RbYCuSe3 (space group P21/m) by r2SCAN+rVV10 => energy above the ground-state hull 53 meV atom⁻¹, E_coh 4.27 eV per atom, density of states at the Fermi energy 0.60 per eV per atom, bare Sommerfeld coefficient 8.40 mJ/(mol K²), volumetric mass density 4.65 g/cm^3
molybdenum digermanide (MoGe2) (space group P6_222, no. 180) by PBEsol+DMFT => electronic specific heat coefficient 0.993 mJ/(mol K²)
a-Ta0.65Ir0.21Si0.14 by r²SCAN (remark: a learned potential made the glass) => DOS at E_F 0.63 per eV per atom, bare band specific-heat coefficient γ_b 1.8 ×10⁻⁴ k_B/K per atom
MgNi2Al (space group Fm-3m, no. 225) by PET-OMAD-S (machine-learned potential) => lowest zone-center optical phonon frequency (negative if imaginary) 159.0 cm⁻¹, α_V/3 (300 K) 13.89 ×10⁻⁶ K⁻¹, Gruneisen gamma at 300 K 1.763, heat capacity C_p at 300 K 91.60 J/(mol K), S at 298.15 K 107.08 J/(mol K)
ZrAl2Si (space group I4/mmm) by r²SCAN => energy above the ground-state hull 43 meV atom⁻¹, E_coh 4.86 eV per atom, density of states at the Fermi energy 0.41 per eV per atom, bare Sommerfeld coefficient 3.84 mJ/(mol K²), volumetric mass density 4.32 g/cm^3
CoAuSn4 (space group P4/mmm, no. 123) by PBEsol+DMFT => electronic specific heat coefficient 7.686 mJ/(mol K²)
copper niobate (CuNb2O6) (space group C2, no. 5) by r²SCAN => phonon entropy S_ph(50 K) 9.0 J/(mol K), phonon entropy S_ph(100 K) 36.9 J/(mol K), phonon entropy S_ph(200 K) 107.1 J/(mol K), phonon entropy S_ph(298 K) 169.2 J/(mol K), phonon entropy S_ph(600 K) 303.3 J/(mol K), phonon entropy S_ph(1000 K) 413.1 J/(mol K)
Na2Au2PuSe4 (space group C2/m, no. 12) by r²SCAN => energy above the ground-state hull 75 meV atom⁻¹, E_coh 3.48 eV per atom, density of states at the Fermi energy 0.37 per eV per atom, bare Sommerfeld coefficient 7.92 mJ/(mol K²), volumetric mass density 7.71 g/cm^3, ΔH_f (incl. SOC) -0.997 eV per atom
melt-quenched amorphous Sn0.7Mg0.3O1.7 by r2SCAN+rVV10 (remark: a learned potential made the glass) => S_vib at T = 300 K 2.27 k_B per atom, zero-point energy (ZPE) 69.4 meV atom⁻¹
SrAgZnAl2 (space group Imm2) by r²SCAN => energy above the ground-state hull 60 meV atom⁻¹, E_coh 2.92 eV per atom, density of states at the Fermi energy 0.45 per eV per atom, bare Sommerfeld coefficient 5.35 mJ/(mol K²), volumetric mass density 4.85 g/cm^3
CoReO4 (space group Cmmm) by PBEsol+DMFT => electronic specific heat coefficient 7.680 mJ/(mol K²)
Ni2PdPtGe2 (space group P4mm, no. 99) by r²SCAN => energy above the ground-state hull 0.0 meV atom⁻¹, E_coh 4.88 eV per atom, density of states at the Fermi energy 0.17 per eV per atom, bare Sommerfeld coefficient 2.40 mJ/(mol K²), volumetric mass density 11.54 g/cm^3, ΔH_f (incl. SOC) -0.397 eV per atom
Ca3ZnAl3 (space group C2/m, no. 12) by r²SCAN => energy above the ground-state hull 47 meV atom⁻¹, E_coh 2.91 eV per atom, density of states at the Fermi energy 0.54 per eV per atom, bare Sommerfeld coefficient 8.96 mJ/(mol K²), volumetric mass density 2.49 g/cm^3
Pt4Pd6LiCu (space group I4/mmm, no. 139) by PBEsol+DMFT => electronic specific heat coefficient 38.62 mJ/(mol K²)
melt-quenched amorphous Ge0.23Si0.29Se0.24S0.24 by r2SCAN+rVV10 (remark: a learned potential made the glass) => S_vib at T = 300 K 3.68 k_B per atom, zero-point energy (ZPE) 43.2 meV atom⁻¹
Sr2YMg (space group P4mm) by r²SCAN => energy above the ground-state hull 95 meV atom⁻¹, E_coh 2.32 eV per atom, density of states at the Fermi energy 0.87 per eV per atom, bare Sommerfeld coefficient 8.16 mJ/(mol K²), volumetric mass density 2.95 g/cm^3